MACE-MPA-0+D3(BJ) (machine-learned potential) run on Hf2SSe3 [P2_1/m, No. 11] finished: formation energy from the elements = -1.46 eV per atom